Calculated properties

r²SCAN run on Y2Zn3Ge [Fmmm] finished: energy above hull = 20 meV/atom, cohesive energy = 3.36 eV/atom, states at Fermi level = 0.59 per eV per atom, unenhanced Sommerfeld coefficient = 8.40 mJ/(mol K²), density = 6.22 g/cm³
PBEsol+DMFT run on WNbTe4 [Amm2] finished: electronic heat capacity coefficient γ = 9.924 mJ/(mol K²)
r2SCAN+rVV10 run on Sc2O3 glass (remark: a learned potential made the glass) finished: vibrational entropy at 300 K = 2.09 k_B per atom, zero-point energy = 68.9 meV/atom
r²SCAN run on Li4MoO5 [P-1] finished: isochoric heat capacity (50 K) = 13 J/(mol K), isochoric heat capacity (100 K) = 57 J/(mol K), isochoric heat capacity (200 K) = 140 J/(mol K), isochoric heat capacity (298 K) = 185 J/(mol K), isochoric heat capacity (600 K) = 229 J/(mol K), isochoric heat capacity (1000 K) = 242 J/(mol K)
r²SCAN run on Mg3ZrRh4 [R-3m] finished: energy above hull = 6 meV/atom, cohesive energy = 4.78 eV/atom, states at Fermi level = 0.40 per eV per atom, unenhanced Sommerfeld coefficient = 7.60 mJ/(mol K²), density = 7.73 g/cm³
r²SCAN run on CaNiGe2 [Cmcm] finished: volume at 300 K = 18.46 Å³/atom, density at 300 K = 5.49 g/cm³, static bulk modulus = 83 GPa, bulk modulus at 0 K = 81 GPa, bulk modulus at 300 K = 78 GPa, heat capacity at constant pressure at 300 K = 97.2 J/(mol K)
r²SCAN run on IrPtGe2 [P2_1/m] finished: energy above hull = 0.0 meV/atom, cohesive energy = 5.60 eV/atom, states at Fermi level = 0.14 per eV per atom, unenhanced Sommerfeld coefficient = 1.32 mJ/(mol K²), density = 13.86 g/cm³, formation energy with spin-orbit coupling = -0.425 eV/atom
r²SCAN run on Hf2NiSi2 [C2/m] finished: energy above hull = 0.0 meV/atom, cohesive energy = 6.24 eV/atom, states at Fermi level = 0.56 per eV per atom, unenhanced Sommerfeld coefficient = 6.55 mJ/(mol K²), density = 10.14 g/cm³, formation energy with spin-orbit coupling = -0.899 eV/atom
r²SCAN run on HfAgZn4 [P4/mmm] finished: energy above hull = 69 meV/atom, cohesive energy = 2.63 eV/atom, states at Fermi level = 0.32 per eV per atom, unenhanced Sommerfeld coefficient = 4.62 mJ/(mol K²), density = 9.68 g/cm³, formation energy with spin-orbit coupling = -0.110 eV/atom
r²SCAN run on Y4Ni11In20 [C2/m] finished: energy above hull = 11 meV/atom, cohesive energy = 3.66 eV/atom, states at Fermi level = 0.38 per eV per atom, unenhanced Sommerfeld coefficient = 31.5 mJ/(mol K²), density = 8.31 g/cm³
r2SCAN+rVV10 run on CdSnAsP [R3m] finished: vibrational entropy (50 K) = 26.4 J/(mol K), vibrational entropy (100 K) = 60.8 J/(mol K), vibrational entropy (200 K) = 113.2 J/(mol K), vibrational entropy (298 K) = 149.2 J/(mol K), vibrational entropy (600 K) = 216.4 J/(mol K), vibrational entropy (1000 K) = 266.8 J/(mol K)
r2SCAN+rVV10 run on hafnium tantalum silicon oxide glass (Hf0.62Ta0.22Si0.16O2.11) (remark: a learned potential made the glass) finished: vibrational entropy at 300 K = 2.33 k_B per atom, zero-point energy = 74.3 meV/atom
r2SCAN+U+rVV10 run on Cs2MoCl6 [Fm-3m] finished: vibrational entropy (50 K) = 65.7 J/(mol K), vibrational entropy (100 K) = 153.9 J/(mol K), vibrational entropy (200 K) = 279.9 J/(mol K), vibrational entropy (298 K) = 362.7 J/(mol K), vibrational entropy (600 K) = 515.7 J/(mol K), vibrational entropy (1000 K) = 629.1 J/(mol K)
r²SCAN run on LiY5S6 [C2/m] finished: energy above hull = 3 meV/atom, cohesive energy = 5.56 eV/atom, states at Fermi level = 0.35 per eV per atom, unenhanced Sommerfeld coefficient = 10.0 mJ/(mol K²), density = 4.29 g/cm³
PBEsol+DMFT run on NiCu3 [Pm-3m] finished: electronic heat capacity coefficient γ = 5.980 mJ/(mol K²)
r²SCAN run on ZrNi4Pd [F-43m] finished: energy above hull = 0.0 meV/atom, cohesive energy = 5.16 eV/atom, states at Fermi level = 0.79 per eV per atom, unenhanced Sommerfeld coefficient = 11.10 mJ/(mol K²), density = 9.40 g/cm³